Simulation summary

compound; symmetry; functional; narrowing of HSE06's band gap by spin-orbit coupling [eV]
Bi2 Ca3 O1; Cmcm; HSE06 with spin-orbit coupling; 0.00